DFT results

[DFT (r2SCAN)] Cu2CdSiTe2S2 (Fmm2): average on-site force constant of Cu = 56 N/m, average on-site force constant of Cd = 74 N/m, average on-site force constant of Si = 218 N/m, average on-site force constant of Te = 143 N/m, average on-site force constant of S = 133 N/m
[DFT (r2SCAN)] GaAlF6 (R-3): average on-site force constant of Ga = 375 N/m, average on-site force constant of Al = 380 N/m, average on-site force constant of F = 170 N/m
[DFT (r2SCAN)] Y3AlVS7 (P63): average on-site force constant of Y = 116 N/m, average on-site force constant of Al = 222 N/m, average on-site force constant of V = 152 N/m, average on-site force constant of S = 130 N/m
[DFT (r2SCAN)] Sr6YSc(BO3)6 (R-3): average on-site force constant of Sr = 112 N/m, average on-site force constant of Y = 232 N/m, average on-site force constant of Sc = 293 N/m, average on-site force constant of B = 621 N/m, average on-site force constant of O = 299 N/m
[DFT (r2SCAN)] B2 RuAl (Pm-3m): average on-site force constant of Ru = 211 N/m, average on-site force constant of Al = 152 N/m
[r2SCAN+rVV10] Cs6K3AlSb4 (P63/mmc): average on-site force constant of Cs = 22 N/m, average on-site force constant of K = 26 N/m, average on-site force constant of Al = 102 N/m, average on-site force constant of Sb = 55 N/m
[r2SCAN+rVV10] VO(PO4) (P4/n): average on-site force constant of V = 652 N/m, average on-site force constant of P = 942 N/m, average on-site force constant of O = 353 N/m
[r2SCAN+rVV10] Sr3TaAs3O (Pnma): average on-site force constant of Sr = 80 N/m, average on-site force constant of Ta = 423 N/m, average on-site force constant of As = 125 N/m, average on-site force constant of O = 201 N/m
[r2SCAN+U+rVV10] Cs3MnI5 (I4/mcm): average on-site force constant of Cs = 22 N/m, average on-site force constant of Mn = 97 N/m, average on-site force constant of I = 39 N/m
[DFT (r2SCAN)] Sr3CdPtO6 (R-3c): average on-site force constant of Sr = 116 N/m, average on-site force constant of Cd = 150 N/m, average on-site force constant of Pt = 677 N/m, average on-site force constant of O = 160 N/m
[DFT (r2SCAN)] CaGeO3 (C2/c): average on-site force constant of Ca = 143 N/m, average on-site force constant of Ge = 572 N/m, average on-site force constant of O = 247 N/m
[r2SCAN+U] CuFeAlO4 (P21): average on-site force constant of Cu = 206 N/m, average on-site force constant of Fe = 305 N/m, average on-site force constant of Al = 293 N/m, average on-site force constant of O = 227 N/m
[r2SCAN+rVV10] ScPSe2S2 (P-1): average on-site force constant of Sc = 120 N/m, average on-site force constant of P = 329 N/m, average on-site force constant of Se = 132 N/m, average on-site force constant of S = 150 N/m
[DFT (r2SCAN)] Ba2AlTaO6 (Fm-3m): average on-site force constant of Ba = 157 N/m, average on-site force constant of Al = 204 N/m, average on-site force constant of Ta = 487 N/m, average on-site force constant of O = 191 N/m
[DFT (r2SCAN)] Na3GaF6 (P21/c): average on-site force constant of Na = 59 N/m, average on-site force constant of Ga = 391 N/m, average on-site force constant of F = 116 N/m
[r2SCAN+rVV10] Ba3GaS4Cl (Pnma): average on-site force constant of Ba = 66 N/m, average on-site force constant of Ga = 213 N/m, average on-site force constant of S = 106 N/m, average on-site force constant of Cl = 37 N/m